Computed values

Q: What does r2SCAN shifted to the HSE06 gap give for RbMgSn (space group No. 12)?
A: The RI (long-wavelength limit) is 3.77, the ε_inf is 14.2, the optical constant n at 589 nm is 4.02, the optical birefringence (λ → ∞) is 0.705, the Δn(589 nm) is 0.534 and the direct absorption edge (α = 1 μm⁻¹) is 0.60 eV.

Q: What does r2SCAN+rVV10 shifted to the HSE06 gap give for Tl2CaGeCl6 (space group No. 148)?
A: The RI (long-wavelength limit) is 1.99, the ε_inf is 3.94, the optical constant n at 589 nm is 2.05, the optical birefringence (λ → ∞) is 0.036, the Δn(589 nm) is 0.037 and the Abbe number Vd is 22.

Q: What does r2SCAN+U+rVV10 shifted to the HSE06 gap give for K3TlMn2Br8 (space group No. 164)?
A: The RI (long-wavelength limit) is 1.75, the ε_inf is 3.07, the optical constant n at 589 nm is 1.80, the optical birefringence (λ → ∞) is 0.056, the Δn(589 nm) is 0.060 and the Abbe number Vd is 23.

Task: estimate the r2SCAN shifted to the HSE06 gap result for Ba2HgSn (space group Fm-3m).
Answer: RI (long-wavelength limit) 6.12, ε_inf 37.4, optical constant n at 589 nm 3.35, direct absorption edge (α = 1 μm⁻¹) 0.48 eV, theoretical absorption edge offset above Eg 0.22 eV and direct absorption edge (α = 10 μm⁻¹) 0.77 eV

Q: What does r2SCAN shifted to the HSE06 gap give for NaAgPdSe2 (space group No. 36)?
A: The RI (long-wavelength limit) is 3.37, the ε_inf is 11.4, the optical constant n at 589 nm is 3.84, the optical birefringence (λ → ∞) is 0.517, the Δn(589 nm) is 1.103 and the direct absorption edge (α = 1 μm⁻¹) is 1.41 eV.

Task: estimate the r2SCAN+rVV10 shifted to the HSE06 gap result for C6H3ONCl4 (space group P-1).
Answer: RI (long-wavelength limit) 1.81, ε_inf 3.27, optical constant n at 589 nm 1.88, optical birefringence (λ → ∞) 0.376, Δn(589 nm) 0.477 and Abbe number Vd 13

Q: What does r2SCAN+rVV10 shifted to the HSE06 gap give for C6H16Cl2N2O3 (space group No. 4)?
A: The RI (long-wavelength limit) is 1.56, the ε_inf is 2.44, the optical constant n at 589 nm is 1.57, the optical birefringence (λ → ∞) is 0.050, the Δn(589 nm) is 0.052 and the Abbe number Vd is 62.

Q: What does r2SCAN+rVV10 shifted to the HSE06 gap give for Cs2GaAlSe4 (space group No. 5)?
A: The RI (long-wavelength limit) is 2.07, the ε_inf is 4.29, the optical constant n at 589 nm is 2.15, the optical birefringence (λ → ∞) is 0.104, the Δn(589 nm) is 0.114 and the Abbe number Vd is 19.